## HfSnS2Se2 (space group P-3m1)
mTASK results
theoretical minimum direct energy gap: 2.279 eV